Li₄PtRhO₆ (C2) was studied in r2SCAN, where its magnetic moment equals 0.00 μB/formula unit. MnCuGa (P63/mmc) was studied in r2SCAN, where its magnetic moment equals 0.00 μB/formula unit. Within r2SCAN, CrMnP (P-62m) is found to have a magnetic moment of 0.1 μB/formula unit. KWF₆ (Immm) was studied in r2SCAN+U, where its magnetic moment equals 1.00 μB/formula unit. Fe₃PbSn₂ (P6/mmm) was studied in PBEsol+SOC (remark: not the ground state), where its magnetic moment equals 5.59 μB/formula unit. orthoferrite SmFeO3 (Pnma) was studied in r2SCAN+U (remark: 4f moments left out), where its magnetic moment equals 0.00 μB/formula unit. MoO₂ (P31m) was studied in HSE06, where its magnetic moment equals 0.00 μB/formula unit. CsVOF₃ (P4bm) was studied in r2SCAN+rVV10, where its magnetic moment equals 0.00 μB/formula unit. CuGa₂AsTe₂ (I-4m2) was studied in HSE06, where its magnetic moment equals 0.00 μB/formula unit. Ba₃FeTa₂O₉ (P-3m1) was studied in HSE06 (remark: other calculations of this phase find no net moment), where its magnetic moment equals 4.00 μB/formula unit. Within TPSS, InMnO₃ (P6₃/mmc) (remark: not the ground state) is found to have a magnetic moment of 3.91 μB/formula unit. Within PBEsol, Cs₆CdC₄₈ (P2/m) is found to have a magnetic moment of 0.00 μB/formula unit. Within r2SCAN, PrB₂C₂ (P4/mbm) (remark: 4f moments left out) is found to have a magnetic moment of 0.00 μB/formula unit. Ba₂NbS₄ (I4/mmm) was studied in r2SCAN+rVV10, where its magnetic moment equals 0.00 μB/formula unit. YPd₅Ag₄ (Cmmm) was studied in r2SCAN, where its magnetic moment equals 0.00 μB/formula unit. La₄PN₂Te₂ (C2/m) was studied in r2SCAN+rVV10, where its magnetic moment equals 0.00 μB/formula unit. fluorite-type YbH₂ was studied in r2SCAN, where its magnetic moment equals 0.00 μB/formula unit. Within PBE, LuAl₂B₆ (Immm) is found to have a magnetic moment of 0.00 μB/formula unit. AgTi₃S₆ (P-31c) was studied in r2SCAN, where its magnetic moment equals 0.00 μB/formula unit. Within B3LYP, CsTi3Bi5 (P6/mmm) is found to have a magnetic moment of 0.00 μB/formula unit. NaHf4Al3C5Sb2 (P63/mmc) was studied in r2SCAN, where its magnetic moment equals 0.00 μB/formula unit. Within HSE12, KTmS₂ (R-3m) (remark: other calculations of this phase find no net moment) is found to have a magnetic moment of 2.0 μB/formula unit. ZnSnN₂ (P-4m2) was studied in HSE06, where its magnetic moment equals 0.00 μB/formula unit. Within r2SCAN, Sm3Rh3Al (Cmcm) (remark: 4f moments left out) is found to have a magnetic moment of 0.00 μB/formula unit. SnOS (P-3) was studied in r2SCAN+rVV10, where its magnetic moment equals 0.00 μB/formula unit. Cs₂SrCo₂F₈ (R-3m) was studied in r2SCAN (remark: another spin order may be lower), where its magnetic moment equals 6.01 μB/formula unit. Th3ScSb5 (P63/mcm) was studied in r2SCAN+rVV10, where its magnetic moment equals 0.00 μB/formula unit. Cr2GeO5 (C2/c) was studied in r2SCAN+U, where its magnetic moment equals 0.00 μB/formula unit. Within PBE, RuRh (P-6m2) is found to have a magnetic moment of 0.00 μB/formula unit. Within r2SCAN, LiNbVF6 (P42nm) is found to have a magnetic moment of 0.00 μB/formula unit. Sb₂O₃ (P2₁/c) was studied in r2SCAN, where its magnetic moment equals 0.00 μB/formula unit. Within r2SCAN+U, Fe₂CrO₄ (Imma) is found to have a magnetic moment of 2.00 μB/formula unit.